Simulation summary

DFT-r2SCAN predicts that the 121Sb nuclear gamma resonance (NGR) spectrum of orthorhombic yttrium vanadium cobalt antimonide YVCo2Sb2 (Pmn21, No. 31) has a ⟨δ⟩ relative to InSb of 2.53 mm/s.
r²SCAN+rVV10 predicts that the 121Sb Mössbauer spectrum of VSb2Se4 (C2/m) has a ⟨δ⟩ relative to InSb of -5.93 mm/s.